Simulation summary

compound & symmetry & functional & ΔE_hull [meV/atom] & cohesive energy [eV per atom] & volumetric mass density [g/cc] \\
\hline
SrBe2AsP & I4mm & r2SCAN meta-GGA & 4 & 3.91 & 3.98 \\